First-principles data

Compound & Space group & Method & Longitudinal sound speed of a polycrystal [km/s] & Shear sound speed of a polycrystal [km/s] & Debye temperature from the elastic constants [K] \\
\hline
tetragonal CsIr$_4$Al$_3$Sb & P4/nmm, #129 & r2SCAN+rVV10, from the elastic constants & 3.13 & 1.87 & 187 \\